Calculated properties

La₃Ni₂Rh₆Pt (R3̄m, #166); r2SCAN; imaginary dielectric function ε_2 (interband only) at 0.5 eV: 79; imaginary dielectric function ε_2 (interband only) at 0.75 eV: 66; imaginary dielectric function ε_2 (interband only) at 1 eV: 52; imaginary dielectric function ε_2 (interband only) at 1.25 eV: 52; imaginary dielectric function ε_2 (interband only) at 1.5 eV: 44; imaginary dielectric function ε_2 (interband only) at 2 eV: 26
NdCd (Pm3̄m, #221); r2SCAN; imaginary dielectric function ε_2 (interband only) at 0.5 eV: 26; imaginary dielectric function ε_2 (interband only) at 0.75 eV: 25; imaginary dielectric function ε_2 (interband only) at 1 eV: 28; imaginary dielectric function ε_2 (interband only) at 1.25 eV: 29; imaginary dielectric function ε_2 (interband only) at 1.5 eV: 20; imaginary dielectric function ε_2 (interband only) at 2 eV: 17
quadruple perovskite PrCu₃Ru₄O₁₂; r2SCAN+U; imaginary dielectric function ε_2 (interband only) at 0.5 eV: 28; imaginary dielectric function ε_2 (interband only) at 0.75 eV: 11; imaginary dielectric function ε_2 (interband only) at 1 eV: 6.1; imaginary dielectric function ε_2 (interband only) at 1.25 eV: 3.4; imaginary dielectric function ε_2 (interband only) at 1.5 eV: 4.5; imaginary dielectric function ε_2 (interband only) at 2 eV: 2.6
Cu₅Ag₃ (P4/mmm, #123); r2SCAN; imaginary dielectric function ε_2 (interband only) at 0.5 eV: 15; imaginary dielectric function ε_2 (interband only) at 0.75 eV: 8.2; imaginary dielectric function ε_2 (interband only) at 1 eV: 7.7; imaginary dielectric function ε_2 (interband only) at 1.25 eV: 4.2; imaginary dielectric function ε_2 (interband only) at 1.5 eV: 2.4; imaginary dielectric function ε_2 (interband only) at 2 eV: 5.1
MgZr₂In₃ (Cmmm, #65); r2SCAN; imaginary dielectric function ε_2 (interband only) at 3 eV: 17; imaginary dielectric function ε_2 (interband only) at 5 eV: 9.9
MgNiIrZn (F4̄3m, #216); r2SCAN; imaginary dielectric function ε_2 (interband only) at 0.5 eV: 26; imaginary dielectric function ε_2 (interband only) at 0.75 eV: 36; imaginary dielectric function ε_2 (interband only) at 1 eV: 38; imaginary dielectric function ε_2 (interband only) at 1.25 eV: 29; imaginary dielectric function ε_2 (interband only) at 1.5 eV: 22; imaginary dielectric function ε_2 (interband only) at 2 eV: 17
YRuSi₂ (P2₁/m, #11); r2SCAN; imaginary dielectric function ε_2 (interband only) at 0.5 eV: 38; imaginary dielectric function ε_2 (interband only) at 0.75 eV: 27; imaginary dielectric function ε_2 (interband only) at 1 eV: 16; imaginary dielectric function ε_2 (interband only) at 1.25 eV: 16; imaginary dielectric function ε_2 (interband only) at 1.5 eV: 15; imaginary dielectric function ε_2 (interband only) at 2 eV: 12
Mg₈RhBi₂ (C2/m, #12); r2SCAN; imaginary dielectric function ε_2 (interband only) at 3 eV: 17; imaginary dielectric function ε_2 (interband only) at 5 eV: 4.4
C49-TiSi₂; r2SCAN; imaginary dielectric function ε_2 (interband only) at 3 eV: 20; imaginary dielectric function ε_2 (interband only) at 5 eV: 17
VIr₇ (Fm3̄m, #225); r2SCAN; imaginary dielectric function ε_2 (interband only) at 0.5 eV: 111; imaginary dielectric function ε_2 (interband only) at 0.75 eV: 108; imaginary dielectric function ε_2 (interband only) at 1 eV: 63; imaginary dielectric function ε_2 (interband only) at 1.25 eV: 48; imaginary dielectric function ε_2 (interband only) at 1.5 eV: 44; imaginary dielectric function ε_2 (interband only) at 2 eV: 41
Sr₆Sn₂Ge (P6̄2m, #189); r2SCAN; imaginary dielectric function ε_2 (interband only) at 3 eV: 8.7; imaginary dielectric function ε_2 (interband only) at 5 eV: 4.6
WRhPt₂ (Pmmn, #59); r2SCAN; imaginary dielectric function ε_2 (interband only) at 3 eV: 30; imaginary dielectric function ε_2 (interband only) at 5 eV: 9.4
InMo₃Te₃ (P6₃/m, #176); r2SCAN+rVV10; imaginary dielectric function ε_2 (interband only) at 3 eV: 19; imaginary dielectric function ε_2 (interband only) at 5 eV: 14
ZrGa2Al (P4/mmm); r2SCAN; imaginary dielectric function ε_2 (interband only) at 3 eV: 19; imaginary dielectric function ε_2 (interband only) at 5 eV: 13
CaAg₆Zn₆ (Immm, #71); r2SCAN; imaginary dielectric function ε_2 (interband only) at 3 eV: 5.4; imaginary dielectric function ε_2 (interband only) at 5 eV: 4.5
SrLa2Ag2 (P4/mbm); r2SCAN; imaginary dielectric function ε_2 (interband only) at 0.5 eV: 80; imaginary dielectric function ε_2 (interband only) at 0.75 eV: 43; imaginary dielectric function ε_2 (interband only) at 1 eV: 38; imaginary dielectric function ε_2 (interband only) at 1.25 eV: 27; imaginary dielectric function ε_2 (interband only) at 1.5 eV: 16; imaginary dielectric function ε_2 (interband only) at 2 eV: 11